DFT results

According to PBE+D3, zinc-blende CGe (F-43m) has a unit-cell volume (Z = 4) of 97.35 Å³.
At the r²SCAN level, CdHgSTe (R3m) shows a unit-cell volume (hexagonal axes, 12 atoms) of 365.4 Å³.